Computed values

With r2SCAN+rVV10 with HSE06 band edges, we obtain for the CaF$_2$(110)/Ca$_3$SiO(100) interface a valence band discontinuity ΔE$_v$ (positive if higher in CaF$_2$) of -7.70 eV and a conduction band discontinuity ΔE$_c$ (positive if higher in CaF$_2$) of 1.24 eV.

Calculations on the PbBrF(001)/hexagonal Si$_3$N$_4$(10$\bar{1}$0) interface with r2SCAN+rVV10 with HSE06 band edges yield a valence band discontinuity ΔE$_v$ (positive if higher in PbBrF) of -1.32 eV.

With r2SCAN+rVV10, we obtain for the AgGaS$_2$(110)/MgGeP$_2$(110) interface (remark: not checked against measurements) a valence band discontinuity ΔE$_v$ (positive if higher in AgGaS$_2$) of -0.22 eV and a conduction band discontinuity ΔE$_c$ (positive if higher in AgGaS$_2$) of -0.32 eV.

With r2SCAN+rVV10 with HSE06 band edges, we obtain for the GaAs(110)/MnF$_2$(100) interface a valence band discontinuity ΔE$_v$ (positive if higher in GaAs) of 2.16 eV and a conduction band discontinuity ΔE$_c$ (positive if higher in GaAs) of -1.35 eV.

Calculations on the SiGe(110)/BiI$_3$(01$\bar{1}$2) interface with r2SCAN+rVV10 with HSE06 band edges yield a valence band discontinuity ΔE$_v$ (positive if higher in SiGe) of 1.46 eV.

Calculations on F-43m InP(110) on I-42d CdSnAs2(110) with HSE06 (remark: not checked against measurements) yield a valence band discontinuity ΔE$_v$ (positive if higher in InP) of -0.51 eV and a conduction band discontinuity ΔE$_c$ (positive if higher in InP) of 0.69 eV.

With r2SCAN+rVV10 with HSE06 band edges, we obtain for the RuSi(110)/Ca$_3$PN(110) interface a valence band discontinuity ΔE$_v$ (positive if higher in RuSi) of 0.24 eV and a conduction band discontinuity ΔE$_c$ (positive if higher in RuSi) of -0.69 eV.

With r2SCAN+rVV10 with HSE06 band edges, we obtain for F-43m BP(110) on F-43m YNiBi(110) a valence band discontinuity ΔE$_v$ (positive if higher in BP) of -0.72 eV and a conduction band discontinuity ΔE$_c$ (positive if higher in BP) of 1.01 eV.

Calculations on the K$_2$Se$_3$(100)/CdSnAs$_2$(110) interface with r2SCAN+rVV10 with HSE06 band edges yield a valence band discontinuity ΔE$_v$ (positive if higher in K$_2$Se$_3$) of -0.859 eV and a conduction band discontinuity ΔE$_c$ (positive if higher in K$_2$Se$_3$) of 0.434 eV.

Calculations on the Ge$_3$N$_4$(10$\bar{1}$0)/SrCl$_2$(110) interface with r2SCAN+rVV10 with HSE06 band edges yield a valence band discontinuity ΔE$_v$ (positive if higher in Ge$_3$N$_4$) of 1.58 eV and a conduction band discontinuity ΔE$_c$ (positive if higher in Ge$_3$N$_4$) of -1.24 eV.

With r2SCAN+rVV10 with HSE06 band edges, we obtain for I-42d AgGaS2(103) on I-42d CuAlSe2(103), fit 2 (remark: not checked against measurements) a valence band discontinuity ΔE$_v$ (positive if higher in AgGaS$_2$) of -0.50 eV and a conduction band discontinuity ΔE$_c$ (positive if higher in AgGaS$_2$) of -0.54 eV.

With r2SCAN+rVV10 with HSE06 band edges, we obtain for the SrY$_2$O$_4$(001)/Ge(110) interface, coincidence cell 2 a valence band discontinuity ΔE$_v$ (positive if higher in SrY$_2$O$_4$) of -3.86 eV and a conduction band discontinuity ΔE$_c$ (positive if higher in SrY$_2$O$_4$) of 0.775 eV.

With r2SCAN+rVV10 with HSE06 band edges, we obtain for the monoclinic BiVO$_4$(010)/Bi$_2$Te$_2$S(0001) interface a valence band discontinuity ΔE$_v$ (positive if higher in BiVO$_4$) of -2.26 eV.

With r2SCAN+rVV10 with HSE06 band edges, we obtain for the LiZnP(110)/Ca$_3$AsN(100) interface a valence band discontinuity ΔE$_v$ (positive if higher in LiZnP) of -0.289 eV and a conduction band discontinuity ΔE$_c$ (positive if higher in LiZnP) of -0.0681 eV.

Calculations on Ibam SiS2(010) on C2/c Ba2ZnO3(001) with r2SCAN+rVV10 with HSE06 band edges yield a valence band discontinuity ΔE$_v$ (positive if higher in SiS$_2$) of -1.48 eV and a conduction band discontinuity ΔE$_c$ (positive if higher in SiS$_2$) of -2.07 eV.

With r2SCAN+rVV10 with HSE06 band edges, we obtain for the SrSi$_6$N$_8$(010)/trigonal SiO$_2$(10$\bar{1}$0) interface a valence band discontinuity ΔE$_v$ (positive if higher in SrSi$_6$N$_8$) of 2.18 eV and a conduction band discontinuity ΔE$_c$ (positive if higher in SrSi$_6$N$_8$) of -1.24 eV.

With r2SCAN+rVV10 with HSE06 band edges, we obtain for the Sr$_3$BiN(100)/TaON(100) interface a valence band discontinuity ΔE$_v$ (positive if higher in Sr$_3$BiN) of 1.87 eV and a conduction band discontinuity ΔE$_c$ (positive if higher in Sr$_3$BiN) of -0.480 eV.

With r2SCAN+rVV10 with HSE06 band edges, we obtain for the SrZn$_2$P$_2$(10$\bar{1}$1)/SrTiO$_3$(100) interface a valence band discontinuity ΔE$_v$ (positive if higher in SrZn$_2$P$_2$) of 3.03 eV and a conduction band discontinuity ΔE$_c$ (positive if higher in SrZn$_2$P$_2$) of 1.14 eV.

Calculations on the NdAlO$_3$(10$\bar{1}$4)/CuInS$_2$(110) interface with r2SCAN+rVV10 with HSE06 band edges (remark: 4f levels left out) yield a valence band discontinuity ΔE$_v$ (positive if higher in NdAlO$_3$) of -3.00 eV and a conduction band discontinuity ΔE$_c$ (positive if higher in NdAlO$_3$) of 1.49 eV.

Calculations on Cm ScAl3N4(010) [wurtzite (11-20)] on Fm-3m CaF2(111) with r2SCAN+rVV10 with HSE06 band edges yield a valence band discontinuity ΔE$_v$ (positive if higher in ScAl$_3$N$_4$) of 4.30 eV and a conduction band discontinuity ΔE$_c$ (positive if higher in ScAl$_3$N$_4$) of -0.15 eV.

With r2SCAN+rVV10 with HSE06 band edges, we obtain for the Ga$_2$AsP(001) [zincblende (100)]/cubic ZnS(100) interface, coincidence cell 2 (remark: not checked against measurements) a valence band discontinuity ΔE$_v$ (positive if higher in Ga$_2$AsP) of 1.11 eV and a conduction band discontinuity ΔE$_c$ (positive if higher in Ga$_2$AsP) of -0.53 eV.

With r2SCAN+rVV10 with HSE06 band edges, we obtain for P212121 Ag2GeO3(001) on Fm-3m CaF2(110) a valence band discontinuity ΔE$_v$ (positive if higher in Ag$_2$GeO$_3$) of 3.92 eV and a conduction band discontinuity ΔE$_c$ (positive if higher in Ag$_2$GeO$_3$) of -4.34 eV.

Calculations on the KAlF$_4$(001)/ZnAl$_2$S$_4$(100) interface with r2SCAN+rVV10 with HSE06 band edges yield a valence band discontinuity ΔE$_v$ (positive if higher in KAlF$_4$) of -0.661 eV and a conduction band discontinuity ΔE$_c$ (positive if higher in KAlF$_4$) of 5.63 eV.

With r2SCAN+rVV10 with HSE06 band edges, we obtain for the Ca$_2$GeO$_4$(010)/monoclinic HfZrO$_4$(10$\bar{2}$) [ferroelectric hafnia (210)] interface a valence band discontinuity ΔE$_v$ (positive if higher in Ca$_2$GeO$_4$) of 0.0903 eV and a conduction band discontinuity ΔE$_c$ (positive if higher in Ca$_2$GeO$_4$) of -0.177 eV.

With r2SCAN+rVV10 with HSE06 band edges, we obtain for F-43m BAs(100) on I4/mmm Ba2SnO4(001) a valence band discontinuity ΔE$_v$ (positive if higher in BAs) of 3.89 eV and a conduction band discontinuity ΔE$_c$ (positive if higher in BAs) of 1.22 eV.

With r2SCAN+rVV10 with HSE06 band edges, we obtain for R-3m KLaO2(10-14) on Pmc21 ScAlN2(010) [wurtzite (10-10)] a valence band discontinuity ΔE$_v$ (positive if higher in KLaO$_2$) of -1.99 eV and a conduction band discontinuity ΔE$_c$ (positive if higher in KLaO$_2$) of -1.07 eV.

Calculations on Fm-3m SrS(100) on F-43m ZnTe(110), fit 2 with r2SCAN+rVV10 with HSE06 band edges yield a valence band discontinuity ΔE$_v$ (positive if higher in SrS) of -1.16 eV and a conduction band discontinuity ΔE$_c$ (positive if higher in SrS) of 0.227 eV.

With HSE06, we obtain for the AgAlS$_2$(110)/MgSiAs$_2$(110) interface (remark: not checked against measurements) a valence band discontinuity ΔE$_v$ (positive if higher in AgAlS$_2$) of -1.21 eV and a conduction band discontinuity ΔE$_c$ (positive if higher in AgAlS$_2$) of 0.22 eV.

With r2SCAN+rVV10 with HSE06 band edges, we obtain for the InGaP$_2$(001) [zincblende (100)]/Ar(100) interface a valence band discontinuity ΔE$_v$ (positive if higher in InGaP$_2$) of 5.58 eV and a conduction band discontinuity ΔE$_c$ (positive if higher in InGaP$_2$) of -3.05 eV.

With r2SCAN+rVV10 with HSE06 band edges, we obtain for the TeO$_2$(101)/Si$_2$N$_2$O(010) interface a valence band discontinuity ΔE$_v$ (positive if higher in TeO$_2$) of 0.90 eV and a conduction band discontinuity ΔE$_c$ (positive if higher in TeO$_2$) of -1.62 eV.

Calculations on the Lu$_2$O$_3$(110)/Ba$_2$BiSbO$_6$(11$\bar{2}$0) interface with r2SCAN+rVV10 with HSE06 band edges yield a valence band discontinuity ΔE$_v$ (positive if higher in Lu$_2$O$_3$) of -1.25 eV and a conduction band discontinuity ΔE$_c$ (positive if higher in Lu$_2$O$_3$) of 1.77 eV.

With r2SCAN+rVV10 with HSE06 band edges, we obtain for P-1 HfZrO4(110) [baddeleyite (110)] on P42/mnm MnO2(100) a valence band discontinuity ΔE$_v$ (positive if higher in HfZrO$_4$) of 0.28 eV and a conduction band discontinuity ΔE$_c$ (positive if higher in HfZrO$_4$) of 3.87 eV.